Compound & Symmetry & Case & Method & Remark & Relative energy vs. the P-4m2 ordering with 100% heteroatomic pairs [meV per atom] \\
\hline
Ga2Rh2ZrHfMg2 & P-4m2 & ordering with P-4m2 symmetry, 33% of pairs unlike & WC & doubtful: it includes the strain energy of another functional's geometry & 30.91 \\